First-principles data

Calculations on the Pt-Ag-Cu-In compound PtAgCuIn (space group Pmmm, orthorhombic) with vdW-DF-cx yield a unit cell volume of 63.96 Å³ and a number of atoms in the cell of 4.

Calculations on the lithium bismuth oxide LiBiO2 (space group P4mm, tetragonal) with PBE+D3(BJ) yield a unit cell volume of 55.39 Å³ and a number of formula units Z of 1.

Calculations on Ga4P3As (space group Amm2, orthorhombic) with MACE-MPA-0 (machine-learned potential) yield a unit cell volume of 344.6 Å³ and a number of formula units Z of 2.

With vdW-DF3-opt1, we obtain for Ge3Te4 (space group R-3m) a unit cell volume (hexagonal axes, 21 atoms) of 569.0 Å³.

Calculations on SrAlSiH (space group P3m1, trigonal) with GGA-PBE yield a volume of the unit cell (4 atoms) of 76.86 Å³.

Calculations on TiW (space group Cmmm) with EAM (force field) yield a unit-cell volume of 67.16 Å³ and a number of formula units Z of 2.

With GGA-PBEsol, we obtain for the scandium indium yttrium nitride Sc3In3YN7 (space group R3m, rhombohedral) a cell volume V (hexagonal axes, 42 atoms) of 511.8 Å³.

Calculations on beta-Ge3N4 (space group P63/m) with GGA-PBEsol yield a cell volume of 173.4 Å³ and a number of formula units Z of 2.

Calculations on CsCl-type YZn with r²SCAN yield a cell volume of 45.30 Å³ and a number of atoms in the cell of 2.

With LDA, we obtain for ZnCd4SSe4 (space group Imm2) a cell volume of 512.5 Å³ and a number of formula units Z of 2.

With HSE, we obtain for the molybdenum nitride MoN2 (space group Fd-3m, cubic) a cell volume (Z = 8) of 597.8 Å³.

Calculations on the lead tungsten oxide PbW2O7 (space group Fmm2, orthorhombic) with r²SCAN yield a volume of the conventional unit cell of 518.4 Å³ and a number of atoms in the cell of 40.